Simulation summary

SnP3 in R-3m, electrons
functional: r²SCAN+SOC
remark: The undoped crystal's own electrons and holes change the coefficient by 10 μV/K or more up to 10²¹ per cm³ at 300 K, up to 10²¹ at 600 K and up to 10²¹ at 900 K, and the second set's often at heavier doping and lower temperature too. Those values, of which some even have their sign reversed, hang on the overlap, and on giving electrons and holes the same relaxation time. r2SCAN can close a real gap. HSE06 gives these bands no gap
thermoelectric power at 600 K and a carrier density of 1e+18 cm⁻³: 6 uV/K
thermoelectric power at 600 K and a carrier density of 1e+19 cm⁻³: 6 uV/K
thermoelectric power at 600 K and a carrier density of 1e+20 cm⁻³: 6 uV/K
thermoelectric power at 600 K and a carrier density of 1e+21 cm⁻³: 8 uV/K

Sr2OsRhO6 in R-3
functional: CHGNet 0.3.0 (machine-learned potential)
bulk modulus B0: 135 GPa

rhombohedral IO₆Sr₃ in #148
functional: r2SCAN
electron density-of-states effective mass: 1.2 m0
effective conduction band density of states (300 K): 3.4e+19 per cm³
gap to the next-higher conduction band: 1.48 eV
hole effective mass: 3.1 m0
DOS effective mass m*_DOS (holes): 2.7 m0
VB effective density of states at 300 K: 1.1e+20 per cm³

orthorhombic O₆SSb₂ in #18
functional: r²SCAN+SOC
r²SCAN bandgap including SOC: 4.37 eV

SnTcBr6 in C2/m
functional: r²SCAN+rVV10
conduction-band effective mass at 7° from the c axis: 0.96 m0
CB effective mass me* at 7° from the a* direction: 2.1 m0
electron effective mass me* along the b direction: 8.9 m0

tetragonal titanium zinc silicide Ti₃Zn₂Si in #123
functional: PBEsol
ΔEf: -0.36 eV atom⁻¹

AgSO4 in P-1
functional: r2SCAN
volume: 13.7 Å³ per atom

MgPd5 in Cmmm, +2.4% biaxial strain in the (001) plane
functional: LDA
volume: 14.5 Å³ per atom

monoclinic PON (phosphorus oxynitride) in #9, p-type transport
functional: HSE06+SOC
thermoelectric power at 900 K and a carrier density of 1e+18 cm⁻³: 761 uV/K
thermoelectric power at 900 K and a carrier density of 1e+19 cm⁻³: 562 uV/K
thermoelectric power at 900 K and a carrier density of 1e+20 cm⁻³: 367 uV/K
thermoelectric power at 900 K and a carrier density of 1e+21 cm⁻³: 188 uV/K

orthorhombic Ce₂Ni₂Sn intermetallic in #71, (0 1 0) surface plane, 5.8 Å film
functional: PBEsol
total magnetic moment per atom: 0.10 μ_B/atom

rhombohedral TlNbO₃ (thallium niobate) in #160
functional: MACE-MPA-0 (machine-learned potential)
frequency of the lowest Γ-point optical mode (negative values denote imaginary frequencies): 93.02 1/cm

monoclinic C₁₀H₈N₂O₂ in #7
functional: r²SCAN+rVV10
ΔEf: -0.19 eV atom⁻¹